formula  space group  functional  remark  result
lanthanum dicarbide (LaC2)  Pa-3  r2SCAN  -  total magnetic moment 0.00 μB/formula unit
Zn2V3CoO8  Cmc21  r2SCAN  another spin order may be lower  total spin moment 1.88 μB/formula unit
CsSb2F7  C2  r2SCAN  -  magnetic moment per formula unit 0.00 μB
Cu5Ga3Te6I2  I-43m  r2SCAN+rVV10  -  total magnetization per formula unit 0.00 Bohr magnetons
EuAg2GeSi  I4mm  r2SCAN  another spin order may be lower  net moment 6.8 μB/formula unit
Ba2HgCoO4  P4/mmm  optB88-vdW  another spin order may be lower  net magnetic moment 1.74 μB per formula unit
Sr2AuSb  Fm-3m  r2SCAN+rVV10  -  total magnetic moment per formula unit 0.00 μB
KGe2N3  Cmc2_1  HSE06+D3  -  net magnetisation 0.00 μB per formula unit
LiBe2AlP2Se  P6_3  r2SCAN  -  total magnetic moment 0.00 μB/formula unit
CoAlF6  Fm-3m  PBE  -  magnetic moment 0.00 μB/formula unit
Ta3Nb2Sn2Te2  Cm  PBE  -  magnetic moment 0.00 μB/formula unit
KNaB2O4  R3  PBEsol  -  total magnetic moment 0.00 μB per formula unit